{"formula": "LaTaN3", "sg": "P21/c", "xc": "r2SCAN", "volume of the unit cell (20 atoms) [Å³]": 273.4, "volume per atom [Å³]": 13.67}